Formula  Symmetry  Theory  Result
BiPdI  P2$_1$3, cubic  r2SCAN meta-GGA  unit-cell volume 330.5 Å³; number of atoms in the cell 12; volume per atom 27.54 Å³
CdI2-type GeI2  P-3m1  DFT (PBE)  unit cell volume 124.4 Å³; number of atoms in the cell 3; volume per atom 41.46 Å³
MgZnCr$_2$O$_8$  C2/m, monoclinic  r2SCAN meta-GGA  unit cell volume 287.5 Å³; number of formula units Z 2; volume per atom 11.98 Å³
Nb (columbium)  Fm$\bar{3}$m, cubic  DFT (PBEsol)  cell volume V 72.28 Å³; number of atoms in the cell 4
Ti3Sn  Cmcm  PET-OMAD-S (machine-learned potential)  cell volume (16 atoms) 277.5 Å³; volume per atom 17.34 Å³
gamma-Ge3N4  Fd-3m  r2SCAN meta-GGA  unit cell volume (Z = 8) 554.4 Å³
BaEuVO$_4$  C2, monoclinic  r2SCAN+U  unit cell volume 388.9 Å³; number of formula units Z 4
Mn$_3$CrRu$_4$  Im$\bar{3}$m, cubic  AM05  volume of the conventional unit cell (16 atoms) 203.1 Å³; volume per atom 12.69 Å³
BC8 elemental silicon  -  DFT (PBE)  unit cell volume 295.3 Å³; number of atoms in the cell 16
Ba$_7$W$_4$O$_{19}$  C2/m, monoclinic  r2SCANh  volume of the unit cell (Z = 2) 886.8 Å³
In$_3$Ga$_3$As$_2$PSb$_3$  Pm, monoclinic  SevenNet-0 (machine-learned potential)  unit cell volume (Z = 1) 351.1 Å³
Be$_2$SnPbP$_4$  I$\bar{4}$, tetragonal  PET-OMAD-S (machine-learned potential)  unit cell volume 319.3 Å³; number of formula units Z 2
Al$_2$NP  R3m, rhombohedral  DFT (PBEsol)  unit cell volume (hexagonal axes) 180.4 Å³; number of atoms in the cell 12
RuNi5  Pmmn  r2SCAN meta-GGA  conventional cell volume 134.9 Å³; number of atoms in the cell 12; volume per atom 11.24 Å³
LaSe$_2$F  Imma, orthorhombic  r2SCAN meta-GGA  volume of the conventional unit cell 367.7 Å³; number of atoms in the cell 16
Cd$_3$HgSeTe$_3$  P3m1, trigonal  DFT (PBEsol)  unit cell volume 262.5 Å³; number of formula units Z 1